{"compound": "RbPbTlBr₆", "space_group": "P312", "method": "r2SCAN meta-GGA", "cell volume V [Å³]": 364.3, "number of formula units Z": 1}
{"compound": "Lu₂NiAs₂", "space_group": "P6₃/mmc", "method": "r2SCAN meta-GGA", "volume of the conventional unit cell (10 atoms) [Å³]": 193.6}